DFT results

According to the study of adsorption in HSE06+D4 (starting from r2SCAN's structures), CdAlSbS(102) [No. 24] (slab: large) has a H* adsorption energy ΔE_ads (hybrid DFT, HSE06+D4) of 0.19 eV.

According to r2SCAN meta-GGA, ZrSi2/Si(110), with interfacial Er has an interfacial energy of 0.488 J/m^2.

At the r2SCAN meta-GGA level, the lutetium chromium silicide LuCr4Si2 [No. 58] shows a mean atomic volume of 15.1 Å^3/atom.

According to r2SCAN+rVV10, Sb3AsS6 [No. 26] has a ρ_calc of 4.37 g/cc, an energy above the convex hull of competing phases of 19 meV atom⁻¹ and an E_coh of 3.23 eV/atom.

According to r2SCAN meta-GGA, the scandium tungsten nitride ScWN3 [No. 11] has a modulus of rigidity of 55.8 GPa, a Young's modulus of elasticity of 141 GPa, a Poisson's ratio σ of 0.27, a ρ_calc of 6.65 g/cc, a B of 86.9 GPa and a universal anisotropy of 2.6.

At the HSE06 hybrid DFT level, a Cu_i center in non-crystalline AlHfO (atomic ratio Al:Hf:O = 25:12.5:62.5) (remark: this method failed its lab check; a learned potential made the glass; the carrier often lies away from the defect) shows a CTL standard deviation across sites, (+3/+2), relative to E_VBM of 0.34 eV, a CTL standard deviation across sites, (+1/0), relative to E_VBM of 0.26 eV and a CTL standard deviation across sites, (0/-1), relative to E_VBM of 0.47 eV.

According to r2SCAN+U, Ba2Mn(HPO4)2(H2PO4)2 [No. 14] has an elastic constant C11 of 108 GPa, an elastic constant C12 of 41.6 GPa, an elastic constant C13 of 54.0 GPa, an elastic constant C22 of 67.3 GPa, an elastic constant C23 of 48.3 GPa and an elastic constant C33 of 112 GPa.

According to r2SCAN meta-GGA, ScPaV2O8 [I-4] has a spin splitting between the valence band edges of 2.43 eV and an onset of opposite-spin states above the bottom of the conduction band of 0.59 eV.

According to r2SCAN+D3(BJ), a sheet of WMo3Se4Te4 [Cm] (1 layer) has a cleavage energy Ecl of 0.48 J/m^2.

According to DFT-LDA, the potassium silver mercury sulfide KAgHgS2 [No. 12] (+3% biaxial strain parallel to (010)) has a theoretical bandgap of 0.26 eV.

According to SevenNet-l3i5 (machine-learned potential), LiSr2CuO4 [P4/mmm] has a minimum optical phonon frequency ω_min at the Γ point (imaginary modes negative) of 103.5 cm⁻¹.

According to N12, HfSc5Ru8In2 [P2/m] (remark: doubtful: the cell isn't fully relaxed) has a formation energy per atom of -0.44 eV/atom.